TiAu (space group P4/mmm); r2SCAN; free-carrier plasma energy without interband screening: 5.91 eV; lowest of the three principal unscreened plasma energies: 5.32 eV; energy of the lowest plasmon mode: 11.92 eV; Q_LSP (−ε′/ε″) at 633 nm: 0.07; solar absorptivity of the opaque material: 40 %; T_vis of a 10 nm film: 29 %
Ba₂ZnSbP (space group #11), p-type transport; HSE06 + spin-orbit coupling; Seebeck coefficient (1e+18 cm⁻³ doping, 600 K): 484 μV/K; Seebeck coefficient (1e+19 cm⁻³ doping, 600 K): 291 μV/K; Seebeck coefficient (1e+20 cm⁻³ doping, 600 K): 124 μV/K
tetragonal SrZrO3 (space group I4/mcm), Zr on Sr's site; r²SCAN with HSE06 band edges (remark: further charges may be stable; The perfect crystal gains by a distortion that a defect or a carrier set off in another calculation, so it is probably unstable at 0 K, and these numbers are for the undistorted form); unpaired-spin count for q = +2: 0.00; unpaired-spin count for q = +1: 1
Sr₂VN₃ (space group #15); r²SCAN + spin-orbit coupling; intrinsic carrier concentration at 900 K: 2.6e+15 cm⁻³
NiPd₂Cu₃ (space group #123); r2SCAN; maximum ρλ over the transport axes: 15.5 ×10⁻¹⁶ Ω m²
TaZn2Al (space group P4/mmm); r2SCAN; g(EF): 0.20 per eV per atom
CeMgInCl6 (space group P-31c); r²SCAN+U shifted to the HSE06 gap; direct absorption edge (α = 1 μm⁻¹): 5.17 eV; calculated offset of the absorption onset above the band gap: 0.80 eV; direct absorption edge (α = 10 μm⁻¹): 6.64 eV; linear absorption coefficient (direct transitions, 589 nm): 0.00 per μm; theoretical maximum power conversion efficiency of a 0.5 μm thick solar cell from direct absorption: 0.0 %
YZr4Rh5 (space group P4/mmm); r2SCAN; maximum ρλ over the transport axes: 27.3 ×10⁻¹⁶ Ω m²